Simulation summary

When tetragonal AlAu6Cu (space group No. 139) is calculated with DFT-r2SCAN, the energy above hull is 0.0 meV/atom, the cohesive energy is 3.66 eV/atom, the states at Fermi level is 0.23 per eV per atom, the unenhanced Sommerfeld coefficient is 4.40 mJ/(mol K²), the density is 16.16 g/cm³ and the formation energy with spin-orbit coupling is -0.160 eV/atom. When SrY12Ni6 (space group Im-3) is calculated with DFT-r2SCAN, the energy above hull is 76 meV/atom, the cohesive energy is 4.34 eV/atom, the states at Fermi level is 0.48 per eV per atom, the unenhanced Sommerfeld coefficient is 21.5 mJ/(mol K²) and the density is 5.02 g/cm³.